Computed values

compound & symmetry & method & result \\
\hline
orthorhombic AuZnAl & Fddd & r2SCAN & unit cell volume (48 atoms) 870.2 Å³; volume per atom 18.13 Å³ \\
fluorite-type LaH2 & - & PBEsol & unit cell volume (12 atoms) 174.8 Å³ \\
orthorhombic BaIn2Sb4 & Pnma & r2SCAN+rVV10 & conventional cell volume (28 atoms) 915.0 Å³ \\
cubic Li2PtIn & F-43m & r2SCAN & volume of the unit cell 253.5 Å³; number of formula units Z 4; volume per atom 15.84 Å³ \\
LaPt4Zn & F-43m & N12 & unit cell volume (Z = 4) 434.4 Å³ \\
Sr2N3H & Cc & HSE06 & unit cell volume (24 atoms) 354.2 Å³ \\
tetragonal NbSiSb & P4/nmm & vdW-DF-cx & conventional cell volume 108.4 Å³; number of formula units Z 2 \\
monoclinic Y2CoAlO6 & P21/c & PBE & conventional cell volume 209.0 Å³; number of atoms in the cell 20 \\
cubic Rb2Sn5As6 & I-43m & r2SCAN+rVV10 & unit cell volume (52 atoms) 1713 Å³; volume per atom 32.95 Å³ \\
rhombohedral In3Ga8Sn & R3m & r2SCAN & unit cell volume (hexagonal axes, 36 atoms) 764.6 Å³ \\
cubic IrSi & P213 & SevenNet-0 (machine-learned potential) & conventional cell volume (Z = 4) 109.6 Å³ \\
monoclinic Ga3AlPN2As & Pm & r2SCAN & cell volume V (8 atoms) 125.5 Å³ \\